DFT results

WC predicts that NiAs-type platinum monobismuthide has a D(E) averaged from about 0.2 eV below to about 0.2 eV above EF of 0.482 states/eV per atom and a mean Fermi speed of 8.735 10⁵ m/s.
vdW-DF2 predicts that Sc3NiZn2 (P-3m1) (at 3 GPa) has a D(E) averaged from about 0.2 eV below to about 0.2 eV above EF of 0.763 states/eV per atom.
DFT (PBEsol) gives NpCuPO (P4/nmm) (+2.4% uniaxial strain along [001]) a D(E) averaged from about 0.2 eV below to about 0.2 eV above EF of 1.349 states/eV per atom, a spin polarisation in the vicinity of the Fermi level of 94.65 %, a highest spin magnetic moment among all atomic sites of 2.691 μB, a strain energy per atom of 3.383 meV per atom and a σ (uniaxial, tension positive) of 3.396 GPa.
DFT (PBEsol) predicts that CaLaMn4As4 (P4/mmm) has a D(E) averaged from about 0.2 eV below to about 0.2 eV above EF of 0.545 states/eV per atom, a spin polarisation in the vicinity of the Fermi level of -23.32 %, a polycrystalline shear modulus in the Voigt-Reuss-Hill approximation of 42.24 GPa, a modulus of elasticity (Hill average) of 110.6 GPa, a c11 of 158.0 GPa and a c12 of 96.74 GPa.
DFT (PBEsol) predicts that the (110) facet of Ti2FeCoSb2 (I-42d) (6.2 Å film) has a D(E) averaged from about 0.2 eV below to about 0.2 eV above EF of 0.813 states/eV per atom, a spin polarisation in the vicinity of the Fermi level of -29.26 % and a highest spin magnetic moment among all atomic sites of 1.589 μB.
LAK gives rhombohedral LaCuO3 (+1% uniaxial strain along [11-20]) a D(E) averaged from about 0.2 eV below to about 0.2 eV above EF of 0.244 states/eV per atom.
r2SCAN meta-GGA predicts that BaNiGe2 (Cmcm) (on the lattice of BaNiSn2) has a D(E) averaged from about 0.2 eV below to about 0.2 eV above EF of 0.687 states/eV per atom.
HSE12s predicts that the (11-20) facet of Zr2InN (R-3m) (6.5 Å film) has a D(E) averaged from about 0.2 eV below to about 0.2 eV above EF of 0.468 states/eV per atom.
r2SCAN+D3(BJ) gives tantalum disulfide (TaS2) (R-3m) (+6.75% shear strain between [11-20] and [1-100]) a D(E) averaged from about 0.2 eV below to about 0.2 eV above EF of 0.484 states/eV per atom, a mean Fermi speed of 5.597 10⁵ m/s, a strain energy per atom of 17.88 meV per atom and a shear component of the stress tensor of 4.441 GPa.
DFT (PBEsol) gives Nb2Se3 (P21/m) a D(E) averaged from about 0.2 eV below to about 0.2 eV above EF of 0.439 states/eV per atom.
r2SCAN+rVV10 predicts that Pt2Ti3Si4 (P3m1) has a D(E) averaged from about 0.2 eV below to about 0.2 eV above EF of 0.813 states/eV per atom.
BLYP gives TiRh2Al (P4/mmm) a D(E) averaged from about 0.2 eV below to about 0.2 eV above EF of 0.744 states/eV per atom and a mean Fermi speed of 3.057 10⁵ m/s.